At the r²SCAN level, Fe3MnNb2 (space group P63/mmc, No. 194) shows a calculated band gap E_g of 0.00 eV.
According to HSE, Ir8CaSr3 (space group R3m, No. 160) has a calculated band gap E_g of 0.00 eV.
At the r2SCAN+U+rVV10 level, MoTlCsBr6 (space group P-31c, No. 163) shows a total magnetic moment per atom of 0.22 Bohr magnetons per atom.
According to r²SCAN, Ca8N4Se (space group F-43m) has a 11 component of the elastic stiffness tensor in Voigt notation of 59.8 GPa, a 12 component of the elastic stiffness tensor in Voigt notation of 49.7 GPa and a 44 component of the elastic stiffness tensor in Voigt notation of 23.2 GPa.
At the r²SCAN level, Au6MnHf (space group C2/m, No. 12) shows an absolute value of the nuclear quadrupole coupling constant of manganese of 4.11 MHz and a position of the highest-frequency peak in the manganese NQR spectrum of 1.23 MHz.
At the r²SCAN level, La2TlIO8 (space group C2/m, No. 12) shows a V_zz(Tl) of -74.7 ×10²¹ V/m², a Tl-site field-gradient asymmetry parameter of 0.39, a V_zz(La) of -12.8 ×10²¹ V/m², a La-site field-gradient asymmetry parameter of 0.44, an absolute value of the nuclear quadrupole coupling constant of lanthanum of 63.6 MHz and a position of the highest-frequency peak in the lanthanum NQR spectrum of 13.4 MHz.
At the r²SCAN level, the 119Sn Mössbauer spectrum of Y2Pd3AgSn4 (space group P-4m2) shows a mean isomer shift δ with respect to CaSnO3 or SnO2 of 1.67 mm/s.
At the r²SCAN level, Pd2Rh3 (space group R-3m, No. 166) shows a V_zz(Pd) of 1.72 ×10²¹ V/m², a Pd-site field-gradient asymmetry parameter of 0.00, an absolute value of the nuclear quadrupole coupling constant of palladium of 27.5 MHz and a position of the highest-frequency peak in the palladium NQR spectrum of 8.24 MHz.
According to r2SCAN+U, U2SrCs2O7 (space group I4/mmm, No. 139) has an E_above_hull of 0.0 meV/atom and a theoretical density of 6.91 g/cm³.
At the r²SCAN level, Bi2CuPd8 (space group C2/m, No. 12) shows a Bi 6p orbital occupancy per atom of 3.1 and a DOS-weighted average of E − E_F over occupied Bi 6p states of -4.49 eV.
At the HSE level, HfU2Na2S6 (space group C2/m, No. 12) shows a calculated band gap E_g of 0.45 eV.
According to MS1, Cd3MgTe3Se (space group Pm, No. 6) has a V/N of 33.4 Å^3/atom.
According to r²SCAN, a (102)-oriented Hg6Hf surface (space group P4/mmm, No. 123) (remark: perhaps lowered by a distortion) has a surface energy per unit area of 0.42 J m⁻².
At the r²SCAN level, GaZnON (space group P1, No. 1) shows a shortest Ga–N bond length of 1.86 Å, a shortest Ga–O bond length of 1.88 Å, a shortest Zn–N bond length of 1.92 Å and a shortest Zn–O bond length of 1.92 Å.
According to HSE06+D3, InGeAsSe (space group R3m, No. 160) has a V/N of 25.4 Å^3/atom.
According to mBEEF, CrCaF6 (space group R-3m, No. 166) has a ΔH_f of -3.19 eV atom⁻¹.
At the r2SCAN+U+rVV10 level, MoTlCs2Br6 (space group Fm-3m, No. 225) shows an electron DOS effective mass of 6.3 m_e, an effective density of states in the conduction band at 300 K of 3.9e+20 per cm³, a gap to the next-higher conduction band in the same spin channel of 0.00 eV, an effective mass (holes) of 0.47 m_e, a hole density-of-states effective mass of 1.1 m_e and a valence band effective density of states N_v at 300 K of 3e+19 per cm³.
At the r²SCAN level, Bi2PbAl9Sb7Te (space group R3m, No. 160) (temperature: 300) shows a phonon thermal conductivity κ_ph in the direction where it is highest, from the Boltzmann equation with r2SCAN at 300 K of 8.37 W/m-K, an average lattice thermal conductivity κ_L at 300 K without isotope scattering (Boltzmann transport equation, r2SCAN) of 6.18 W/m-K, a four-phonon scattering fraction for heat-carrying modes at 300 K from the Boltzmann transport equation with r2SCAN of 23.3 %, a phonon MFP at 50% of cumulative κ_L at 300 K from the Boltzmann transport equation with r2SCAN of 41.5 nm, a κ_L along a at 300 K (BTE, r2SCAN) of 8.37 W/m-K and a lattice thermal conductivity along the b axis at 300 K (BTE, r2SCAN) of 8.37 W/m-K.
According to r²SCAN, Zn2NiZr6 (space group P-62m, No. 189) has a V_zz(Ni) of 8.42 ×10²¹ V/m², a Ni-site field-gradient asymmetry parameter of 0.00, an absolute value of the nuclear quadrupole coupling constant of nickel of 33.0 MHz, a position of the highest-frequency peak in the nickel NQR spectrum of 16.5 MHz, a V_zz(Zn) of 6.41 ×10²¹ V/m² and a Zn-site field-gradient asymmetry parameter of 0.00.
At the r²SCAN level, PdYb2Ge6 (space group Cmce, No. 64) shows a Ge 4s orbital occupancy per atom of 1.3, a DOS-weighted average of E − E_F over occupied Ge 4s states of -8.54 eV, a Ge 4p orbital occupancy per atom of 2.7 and a DOS-weighted average of E − E_F over occupied Ge 4p states of -3.14 eV.
At the r2SCAN shifted to the HSE06 gap level, RuCdTeO6 (space group P-31c, No. 163) shows a calculated excess of the optical onset over the energy gap of 0.05 eV, a threshold energy for direct absorption of 10 per micrometer of 1.88 eV and an ideal solar conversion efficiency of a 0.5 micron thick PV cell without phonon-assisted absorption of 24.2 %.
At the LDA level, CrMoTi2 (space group Fm-3m, No. 225) (remark: not the ground state; doubtful: it includes the strain energy of another functional's geometry) shows a ΔH_f of 0.11 eV atom⁻¹.
At the r2SCAN+rVV10 level, cubic NbN(100) on rhombohedral RbTbS2(10-14) shows a minimum atom–atom distance between film and substrate of 2.38 Å and an interfacial dipole energy of 0.56 eV.
In experiments on CuAl2 (CuAl2 type, I4/mcm), the band gap is 0 eV (a metal, no gap). At the HSE12s level, CuAl2 (copper dialuminide) (space group Cmcm, No. 63) shows a calculated band gap E_g of 0.00 eV.